Computed values

1. Cu₂RhSe₄ in P2/m, No. 10, P replacing Se (next to 2 Cu and 2 Rh), 1 out of 16: PBEsol density of states within about 0.4 eV of the Fermi energy 0.381 states/eV per atom
2. Ta₂MnCuPt₁₂ in I4/mmm, No. 139, +0.5% (001) biaxial strain: r²SCAN density of states within about 0.4 eV of the Fermi energy 0.574 states/eV per atom, degree of spin polarisation around EF 4.95 %, maximum atom-resolved spin moment 4.157 μB
3. Al₂W₂O₇ in C2/m, No. 12: LDA+SOC density of states within about 0.4 eV of the Fermi energy 0.272 states/eV per atom
4. Ge4Si11C in Cm, neutral C-on-Si antisite (site 11 of 11), 32-atom cell: r²SCAN density of states within about 0.4 eV of the Fermi energy 0.045 states/eV per atom